{"compound": "tetragonal KNaH2", "space_group": "P4/mmm", "method": "GGA-PBEsol", "remark": "doubtful: the cell and its end members may not have kept one structure", "excess enthalpy over a mechanical mixture of Fm-3m NaH and Fm-3m KH [meV/atom]": 51.61}